formula; symmetry; method; cell volume V [Å³]; number of formula units Z
Al4CaBaSi4O16; P-3; r2SCAN+rVV10; 353.6; 1